Zn2Ge2AsP3 (space group #5)
functional: r2SCAN
magnetization M: 0.00 μB per atom

Gd3BiO4Br4 (space group Amm2)
functional: r2SCAN
remark: the magnetic order is undecided
magnetization M: 0.00 μB per atom

potassium zinc vanadium oxide K2ZnV2O7 (space group #113)
functional: r2SCAN+rVV10
magnetization M: 0.00 μB per atom

MgZn2Fe3O8 (space group R-3m)
functional: r2SCAN+U
magnetization M: 0.00 μB per atom